DFT results

| compound | space group | theory | remark | share of the crystal's semilocal gap that the face keeps [%] |
|---|---|---|---|---|
| tetragonal HgBeTe2 | I-42d | derived from a search for surface states (r²SCAN) | may differ on a face or cut of like energy | 100 |
| orthorhombic Cu2MgSiSe3S | Pmn21 | derived from a search for surface states (r²SCAN+rVV10) | - | 100 |